{"formula": "Mg1 Rh4 Y3", "sg": "R-3m", "xc": "r2SCAN", "temperature coefficient of resistivity at 300 K [% per K]": 0.35, "77 K resistivity [uOhm cm]": 1.1, "300 K resistivity of a 8 nm line along the most conductive of the three axes [uOhm cm]": 27, "current-weighted average electron MFP ⟨ℓ⟩ at 300 K [nm]": 27, "Drude relaxation time at 300 K [fs]": 33, "Wiedemann–Franz estimate of κe at T = 300 K [W m⁻¹ K⁻¹]": 120}
{"formula": "D019 WIr3", "xc": "r2SCAN", "temperature coefficient of resistivity at 300 K [% per K]": 0.36, "77 K resistivity [uOhm cm]": 2.6, "300 K resistivity of a 8 nm line along the most conductive of the three axes [uOhm cm]": 22, "current-weighted average electron MFP ⟨ℓ⟩ at 300 K [nm]": 6.8, "Drude relaxation time at 300 K [fs]": 11, "Wiedemann–Franz estimate of κe at T = 300 K [W m⁻¹ K⁻¹]": 41}